{"compound": "IrPt", "space_group": "R-3m, rhombohedral", "method": "r2SCAN meta-GGA", "absorption of a small sphere in water (400 to 700 nm) [μm²/μm³]": 8.4, "absorption of a small sphere in water (700 to 1350 nm) [μm²/μm³]": 1.5}
{"compound": "Co2Ga2Sn", "space_group": "P-3m1", "method": "DFT-LDA", "volume [Å³ per atom]": 14.2}